Computed values

[r2SCAN] LaY5Bi6 [#12]: lattice constant a = 7.815 Å, lattice constant b = 13.54 Å, lattice constant c = 7.819 Å, density = 7.824 g/cm³, mean distance to the nearest neighbour = 3.159 Å, β of the conventional cell = 109.5 °
[r2SCAN] Sn2GeTe3 [#71]: lattice constant a = 4.402 Å, lattice constant b = 6.250 Å, lattice constant c = 13.25 Å, density = 6.311 g/cm³, mean distance to the nearest neighbour = 3.075 Å
[PBEsol] Ru4CoAu4 [#139]: lattice constant a = 8.350 Å, lattice constant c = 3.806 Å, density = 15.66 g/cm³, mean distance to the nearest neighbour = 2.637 Å, shortest distance from Co to its first shell of neighbours = 2.720 Å, longest distance from Co to its first shell of neighbours = 2.908 Å
[r2SCAN] Li2TaO3 [#70], Li-site Cd (CdLi) (site 1 of 2), 6.25% Cd: lattice constant a = 6.254 Å, lattice constant b = 8.514 Å, lattice constant c = 17.57 Å, mean distance from the doped site to its 6 nearest neighbours = 2.238 Å, change in volume per atom = 2.212 %